* CaMg4PdAl intermetallic in Cmcm, #63: r²SCAN volume of the conventional unit cell 601.2 Å³, number of atoms in the cell 28, volume per atom 21.47 Å³
* Al2Ge2O7 in C2/m, #12: HSE06 volume of the unit cell (Z = 2) 234.6 Å³
* tantalum gold sulfide Ta14AuS2 in I4/mmm, #139: r²SCAN unit cell volume 619.5 Å³, number of formula units Z 2, volume per atom 18.22 Å³
* PtGeSe in Pca21: r²SCAN unit-cell volume (Z = 4) 222.9 Å³
* wurtzite boron nitride: r²SCAN cell volume V (Z = 2) 23.57 Å³
* manganese iron beryllium boride MnFeBeB in Pmn21, #31: r²SCAN cell volume 70.00 Å³, number of atoms in the cell 8, volume per atom 8.750 Å³
* Pd2CoNi intermetallic in C2/m, #12: SevenNet-l3i5 (machine-learned potential) cell volume V 108.3 Å³, number of formula units Z 2, volume per atom 13.53 Å³
* bismuth selenobromide in P3m1, #156: PET-OMat-S+D3(BJ) (machine-learned potential) unit cell volume 94.06 Å³, number of atoms in the cell 3
* Ga2GeSe in I-42d, #122: HISS unit cell volume (Z = 4) 375.4 Å³
* barium iron phosphide BaFe2P2 in I4/mmm, #139: PBE unit-cell volume 181.6 Å³, number of formula units Z 2, volume per atom 18.16 Å³
* ScGeSbTe4 in F222, #22: PBE cell volume V 878.4 Å³, number of formula units Z 4
* iridium monosilicide in P21/c, #14: PBEsol unit-cell volume 108.8 Å³, number of atoms in the cell 8, volume per atom 13.61 Å³
* In4W2CON6 in P31, #144: r²SCAN unit cell volume (42 atoms) 701.4 Å³
* chalcopyrite lithium indium telluride in I-42d, #122: PET-OMAD-S (machine-learned potential) unit-cell volume 518.3 Å³, number of atoms in the cell 16, volume per atom 32.39 Å³
* Ta3NbCo4P4 in Pm: SOGGA11 unit cell volume 158.1 Å³, number of atoms in the cell 12
* chalcopyrite CuAlS2 in I-42d: revPBE+D3 unit-cell volume (16 atoms) 284.8 Å³, volume per atom 17.80 Å³
* K2NiF4-type Ba2RuO4 in I4/mmm: r²SCAN volume of the conventional unit cell 214.2 Å³, number of atoms in the cell 14, volume per atom 15.30 Å³
* strontium copper nickel fluoride SrCuNiF6 in C2, #5: r2SCAN+U unit-cell volume (Z = 2) 251.8 Å³
* Ni3O4 spinel: PBEsol cell volume V (Z = 8) 513.7 Å³, volume per atom 9.173 Å³
* Sb2STe2 in C2/m, #12: r2SCAN+D4 conventional cell volume (Z = 2) 300.5 Å³
* yttrium rhenium nickel silicide Y2Re3NiSi4 in P-4m2, #115: SevenNet-l3i5 (machine-learned potential) volume of the conventional unit cell 168.6 Å³, number of formula units Z 1, volume per atom 16.86 Å³
* potassium silver phosphide K2AgP in Cmcm, #63: r2SCAN+rVV10 cell volume 438.4 Å³, number of atoms in the cell 16
* Y2InAlO6 in R3: r²SCAN unit cell volume (hexagonal axes, 30 atoms) 359.8 Å³
* Na4MgGe2Se6 in C2, #5: r²SCAN cell volume V 627.9 Å³, number of formula units Z 2, volume per atom 24.15 Å³